Computed values

| Compound | Space group | Theory | Result |
|---|---|---|---|
| Zn2SeTe | P3m1 | PET-OMat-S+D3(BJ) (machine-learned potential) | unit cell volume (4 atoms) 101.8 Å³ |
| PtSe | P42/m, tetragonal | r²SCAN | unit cell volume (16 atoms) 317.8 Å³ |
| Ga2NCl | P-6m2, hexagonal | DFT-LDA | unit cell volume 151.8 Å³; number of atoms in the cell 8 |
| GaCdPSe | R3m, rhombohedral | PET-OMAD-S (machine-learned potential) | unit cell volume (hexagonal axes, 12 atoms) 283.9 Å³ |
| Zn2La6O6Te2Se3 | I-4m2, tetragonal | r²SCAN | unit cell volume (38 atoms) 831.8 Å³ |
| MoWS4 | P-3m1, trigonal | PBE+D3(BJ) | unit cell volume 208.0 Å³; number of formula units Z 2 |
| ordered Zr0.75Ti0.25Se2 | Imm2, orthorhombic | GFN1-xTB (tight binding) | unit cell volume 1167 Å³; number of atoms in the cell 48 |
| CuAl2-type NiTa2 | - | SevenNet-0 (machine-learned potential) | unit cell volume (Z = 4) 189.6 Å³ |
| SrYAuS3 | Cmcm | r²SCAN | unit cell volume 549.4 Å³; number of formula units Z 4; volume per atom 22.89 Å³ |
| SiC | R-3m, rhombohedral | GGA-PBEsol | unit cell volume (hexagonal axes, 12 atoms) 131.1 Å³ |
| V3Al7 | C2/m | r²SCAN | unit cell volume 291.6 Å³; number of atoms in the cell 20 |
| HgGe2Bi2 | P21/m, monoclinic | r²SCAN+rVV10 | unit cell volume 2270 Å³; number of formula units Z 16 |
| TiZrPb2O6 | Amm2, orthorhombic | GGA-PBEsol | unit cell volume 269.5 Å³; number of atoms in the cell 20 |
| Ta2Sb3S4 | P-3m1, trigonal | r²SCAN+D4 | unit cell volume (Z = 1) 194.0 Å³; volume per atom 21.55 Å³ |
| Zn6S2Se3Te | P3m1, trigonal | Stillinger-Weber (force field) | unit cell volume 275.9 Å³; number of atoms in the cell 12 |
| InGaAlP3 | Pmm2 | GGA-PBEsol | unit cell volume (12 atoms) 262.5 Å³; volume per atom 21.88 Å³ |
| Al2GaIn2P5 | Cm, monoclinic | GFN1-xTB (tight binding) | unit cell volume 466.7 Å³; number of formula units Z 2; volume per atom 23.34 Å³ |
| Na3Ag2 | P4/mmm | DFT-LDA | unit cell volume (10 atoms) 222.0 Å³ |
| GaSiP | R3m, rhombohedral | GGA-PBEsol | unit cell volume (hexagonal axes) 360.7 Å³; number of formula units Z 6; volume per atom 20.04 Å³ |
| C10H10Fe2O6Se2Sn | P-1 | r²SCAN+rVV10 | unit cell volume (Z = 2) 805.4 Å³ |
| Sr2AgGa | P4/mmm | DFT-LDA | unit cell volume (4 atoms) 107.3 Å³ |
| ordered Ge0.5Si0.5 | P21, monoclinic | r²SCAN | unit cell volume 682.2 Å³; number of atoms in the cell 32 |
| TaTiSi2 | P4/mmm, tetragonal | GGA-PBEsol | unit cell volume (Z = 1) 58.77 Å³ |
| PbGa3Ba4 | Pmm2, orthorhombic | r²SCAN | unit cell volume (Z = 1) 297.8 Å³ |
| AgLi3I4 | Pmm2, orthorhombic | MACE-MPA-0 (machine-learned potential) | unit cell volume 276.8 Å³; number of atoms in the cell 8 |
| RhNb3 | Cmmm, orthorhombic | r²SCAN | unit cell volume 135.4 Å³; number of formula units Z 2 |
| ZnPdMg3 | C2/m, monoclinic | PET-OMat-S (machine-learned potential) | unit cell volume (Z = 4) 360.3 Å³; volume per atom 18.02 Å³ |
| Na2Y2Zr2N5 | P-3m1 | r²SCAN+rVV10 | unit cell volume (11 atoms) 166.9 Å³ |
| Fe3AlC | R-3m | r²SCAN | unit cell volume (hexagonal axes, Z = 3) 166.5 Å³; volume per atom 11.10 Å³ |
| Ga2Te3 | I41md, tetragonal | vdW-DF2 | unit cell volume (Z = 4) 796.2 Å³; volume per atom 39.81 Å³ |
| Pd | R-3m, rhombohedral | PET-OMat-S (machine-learned potential) | unit cell volume (hexagonal axes) 138.3 Å³; number of atoms in the cell 9 |
| CuTlSb2Te4 | R3m, rhombohedral | r²SCAN | unit cell volume (hexagonal axes) 754.8 Å³; number of formula units Z 3 |